Simulation summary

According to GGA-PBE, Pa3Si (space group Pm-3m) has a net spin moment of 0.00 μB/atom.
According to r2SCAN meta-GGA, CoNiPt4 (space group C2/m) has a ρ_calc of 17.68 g/cm3, an E_hull (compound itself excluded from the hull) of 56 meV per atom, a cohesive energy of 5.43 eV atom⁻¹ and a density of states at the Fermi energy of 0.91 per eV per atom.
At the r2SCAN meta-GGA level, Rb4Au7Sn2 (space group R-3m) shows a room-temperature resistivity of 87.9 micro-ohm cm.
At the r2SCAN+rVV10 level, Na2BeSiTe4 (space group I-42m) shows a net spin moment of 0.00 μB/atom.
According to r2SCAN meta-GGA, Li4TiO4 (space group P-421c) has a ρ_calc of 2.74 g/cm3, an E_hull (compound itself excluded from the hull) of 91 meV per atom and a cohesive energy of 4.98 eV atom⁻¹.
At the r2SCAN+D4 level, BiCd2As3Cl4 (space group Pm) shows a smallest energy separation to the next band among states near the valence band maximum of 0.19 eV, a smallest principal effective mass of holes of 0.10 m_e, a splitting between the top two valence bands at the VBM of 0.28 eV and a hole effective mass averaged in the layer plane of 0.18 m_e.
According to r2SCAN+rVV10, Zr2P2S (space group P-3m1) has a V/N of 19.3 Å^3/atom.
At the r2SCAN meta-GGA level, CeNi2Si2 (space group I4/mmm) shows a ρ_calc of 6.78 g/cm3, an E_hull (compound itself excluded from the hull) of 15 meV per atom, a cohesive energy of 5.33 eV atom⁻¹ and a density of states at the Fermi energy of 0.74 per eV per atom.
At the r2SCAN meta-GGA level, NaLi2Cu3O6 (space group C2/m) shows a V/N of 10.0 Å^3/atom.
When RbF (Fm-3m) is measured, the bulk modulus is 26.68 GPa (298 K, isothermal). At the SCAN level, B1 RbF shows an incompressibility of 32 GPa.
At the PBEsol with the coupling to phonons, with spin-orbit coupling level, Li2AgPb (space group F-43m) shows a linear specific heat coefficient including spin-orbit effects of 3.80 mJ/(mol K²).
At the r2SCAN meta-GGA level, CsGdPt6B2 (space group P6/mmm) shows a ρ_calc of 11.13 g/cm3, a cohesive energy of 5.67 eV atom⁻¹ and a density of states at the Fermi energy of 0.24 per eV per atom.